Simulation summary

Calculations on monoclinic CuAuAg₄ (space group C2/m) with GGA-PBEsol yield a lowest optical phonon at the zone centre (negative if imaginary) of 62.58 cm⁻¹. Calculations on MnRh2Al (space group Fm-3m) with PET-OMat-S (machine-learned potential) yield a lowest optical phonon at the zone centre (negative if imaginary) of 183.8 cm⁻¹. Calculations on trigonal PdAuIn₂ (space group P-3m1) (-1.5% biaxial strain in the (0001) plane) with DFT-LDA yield a lowest optical phonon at the zone centre (negative if imaginary) of 108.1 cm⁻¹. With PET-OMat-S (machine-learned potential), we obtain for monoclinic Ba₂LiMgAu₄Zn₄ (space group C2/m) a lowest optical phonon at the zone centre (negative if imaginary) of 37.80 cm⁻¹.